Computed values

- zinc-blende cadmium selenide (space group No. 216): DFT-LDA calculated band-gap energy 0.27 eV [experiment: band gap 1.7 eV (sphalerite, 300 K, direct)]
- Eu2GeSe4 (space group P21): HSE06 hybrid DFT calculated band-gap energy 1.59 eV
- Na4BaSb2 (space group R-3m): evGW@r²SCAN calculated band-gap energy 1.64 eV
- ScCo₂Ga₂ intermetallic (space group No. 139), cell parameters taken from YCo₂Ga₂: MGGAC calculated band-gap energy 0.00 eV